Calculated properties

When SrPt2Al3 [C2/m] is calculated with DFT-r2SCAN, the reflectance at 450 nm is 44 %, the reflectance at 550 nm is 66 %, the reflectance at 633 nm is 70 % and the reflectance at 650 nm is 71 %.

When conduction electrons in NaCuTe [P4/nmm] is calculated with HSE06 + spin-orbit coupling, the maximum PF/τ at 300 K is 1.7 ×10¹⁰ W/(m K² s), the maximum PF/τ at 600 K is 12 ×10¹⁰ W/(m K² s) and the maximum PF/τ at 900 K is 36 ×10¹⁰ W/(m K² s).